Simulation summary

| Formula | Symmetry | Theory | Result |
|---|---|---|---|
| CaGa₂SiN₄ | I4̄2m | PET-MAD-S 1.6 (machine-learned potential) | conventional cell volume 187.9 Å³; number of formula units Z 2 |
| cubic Li₃Bi | Fm3̄m | vdW-DF-C09 | conventional cell volume (16 atoms) 303.2 Å³ |
| LuAuAl | Pnma | DFT-r2SCAN | conventional cell volume (12 atoms) 236.6 Å³; volume per atom 19.72 Å³ |
| BeAlSiO₄(OH) | P2₁/c | revPBE+D3 | conventional cell volume (36 atoms) 313.9 Å³ |
| Cu₃NbO₆ | Ia3̄ | DFT-r2SCAN | conventional cell volume 866.4 Å³; number of atoms in the cell 80; volume per atom 10.83 Å³ |
| Cd₄ZrTiO₈ | P222₁ | MACE-MPA-0 (machine-learned potential) | conventional cell volume 397.1 Å³; number of formula units Z 2; volume per atom 14.18 Å³ |
| cubic BaSnO₃ | Pm3̄m | rigid-ion Morse (force field) | conventional cell volume (5 atoms) 70.20 Å³ |
| TiAuGaAl | Pmmm | DFT-r2SCAN | conventional cell volume (4 atoms) 63.04 Å³ |
| Y₄SnSbSeS | P2/m | r²SCAN+SOC | conventional cell volume (8 atoms) 211.2 Å³ |
| RuCo₂Si₆ | P3̄m1 | MACE-MPA-0 (machine-learned potential) | conventional cell volume (9 atoms) 123.2 Å³ |
| hexagonal La₂O₃ | - | PBE+D3 | conventional cell volume (5 atoms) 81.98 Å³ |
| LiCo₃Ni₄Si₁₄ | Immm | DFT-r2SCAN | conventional cell volume (Z = 2) 543.0 Å³; volume per atom 12.34 Å³ |
| fluorite-type HgF₂ | - | DFT-PBEsol | conventional cell volume (Z = 4) 170.0 Å³ |
| SrCuBiS3 | P21/m | DFT-r2SCAN | conventional cell volume (12 atoms) 284.7 Å³ |
| MgRuPt₆ | C2/m | DFT-r2SCAN | conventional cell volume (Z = 2) 242.7 Å³; volume per atom 15.17 Å³ |
| TiWGeSi₃ | C2 | DFT-r2SCAN | conventional cell volume (12 atoms) 169.6 Å³; volume per atom 14.14 Å³ |
| YRhZn₄ | F4̄3m | DFT-r2SCAN | conventional cell volume 371.6 Å³; number of atoms in the cell 24 |
| SrP2O6 | P-31m | r²SCAN+D4 | conventional cell volume (9 atoms) 97.07 Å³; volume per atom 10.79 Å³ |
| ordered Ba₀.₅Sr₀.₅In₂ | Imm2 | DFT-r2SCAN | conventional cell volume (12 atoms) 376.1 Å³ |
| (NH₄)₂Cu(PO₃F)₂·2H₂O | C2/m | r²SCAN+rVV10 | conventional cell volume (54 atoms) 460.6 Å³ |
| Be4SeS3 | P-43m | r²SCAN+rVV10 | conventional cell volume 119.9 Å³; number of formula units Z 1; volume per atom 14.99 Å³ |
| Rb₄MgF₆ | R3̄c | r²SCAN+rVV10 | conventional cell volume (hexagonal axes) 1208 Å³; number of formula units Z 6 |
| PKU-5 (Al4B6O15) | - | DFT-r2SCAN | conventional cell volume (hexagonal axes, Z = 3) 734.2 Å³; volume per atom 9.790 Å³ |
| CsCdP | P4/nmm | PBEsol+D3(BJ) | conventional cell volume 160.0 Å³; number of formula units Z 2; volume per atom 26.66 Å³ |
| SnPb3Te4 | Pm-3m | DFT-PBE | conventional cell volume (Z = 1) 277.7 Å³ |
| CaLaAuZn | F-43m | DFT-r2SCAN | conventional cell volume 403.8 Å³; number of atoms in the cell 16 |
| HfZr2NbN4 | P4/mmm | r²SCAN+D3(BJ)-ATM | conventional cell volume 92.48 Å³; number of atoms in the cell 8; volume per atom 11.56 Å³ |
| Mg2TiSiO6 | R3 | DFT-PBEsol | conventional cell volume (hexagonal axes, 30 atoms) 284.6 Å³; volume per atom 9.488 Å³ |
| Al₅As₃Sb₂ | R3m | DFT-r2SCAN | conventional cell volume (hexagonal axes) 762.8 Å³; number of formula units Z 3; volume per atom 25.43 Å³ |
| Zn₄Sn₂SiGeN₈ | Pm | PET-OMAD-S (machine-learned potential) | conventional cell volume 192.1 Å³; number of formula units Z 1 |
| ordered SrZr₀.₅Ti₀.₅O₃ | I4/m | r²SCAN+D3(BJ)-ATM | conventional cell volume 256.3 Å³; number of atoms in the cell 20; volume per atom 12.82 Å³ |
| AgZn₂BSe₄ | I4̄2m | r²SCAN+rVV10 | conventional cell volume (Z = 2) 330.6 Å³ |